{"formula": "NH4CsAg2Cd2I8", "sg": "P222", "xc": "r2SCAN+rVV10", "cell volume V [Å³]": 567.5, "number of atoms in the cell": 18, "volume per atom [Å³]": 31.53}
{"formula": "1T-NbSe2", "xc": "r2SCAN+rVV10", "cell volume V [Å³]": 66.09, "number of formula units Z": 1}
{"formula": "BaZn2F7", "sg": "Cmmm", "xc": "DFT-r2SCAN", "cell volume V [Å³]": 262.4, "number of formula units Z": 2, "volume per atom [Å³]": 13.12}
{"formula": "La2CeYN4", "sg": "P2/m", "xc": "DFT-r2SCAN", "cell volume V (Z = 1) [Å³]": 134.2}
{"formula": "Li3Pt3H4", "sg": "P2/m", "xc": "DFT-r2SCAN", "cell volume V (Z = 1) [Å³]": 92.70}
{"formula": "Tl3VSe4", "sg": "I-43m", "xc": "DFT-PBE", "cell volume V (Z = 2) [Å³]": 491.1, "volume per atom [Å³]": 30.70}
{"formula": "K2NiF6", "sg": "Fm-3m", "xc": "r2SCAN+U", "cell volume V [Å³]": 519.5, "number of formula units Z": 4, "volume per atom [Å³]": 14.43}
{"formula": "Si4SnGe3", "sg": "P1", "xc": "HSEsol", "cell volume V [Å³]": 177.6, "number of formula units Z": 1}
{"formula": "BeCu2GeSe4", "sg": "I-4", "xc": "PET-OMAD-S+D3(BJ) (machine-learned potential)", "cell volume V (16 atoms) [Å³]": 307.2}
{"formula": "Cs4Au2PBi", "sg": "Amm2", "xc": "optB88-vdW", "cell volume V (Z = 2) [Å³]": 648.9}
{"formula": "half-Heusler VCoSn", "sg": "F-43m", "xc": "DFT-r2SCAN", "cell volume V [Å³]": 191.3, "number of atoms in the cell": 12}
{"formula": "GaTaO4", "sg": "Immm", "xc": "DFT-PBEsol", "cell volume V [Å³]": 523.4, "number of formula units Z": 8}
{"formula": "Mo2S2SeTe", "sg": "P3m1", "xc": "optB88-vdW", "cell volume V [Å³]": 125.2, "number of formula units Z": 1}
{"formula": "CsCl-type LaZn", "xc": "DFT-r2SCAN", "cell volume V [Å³]": 52.96, "number of formula units Z": 1}
{"formula": "BaYCuS3", "sg": "Cmcm", "xc": "DFT-PBE", "cell volume V [Å³]": 559.7, "number of formula units Z": 4}
{"formula": "NiCuCd2Zn2", "sg": "C2/m", "xc": "r2SCAN+rVV10", "cell volume V [Å³]": 174.4, "number of atoms in the cell": 12}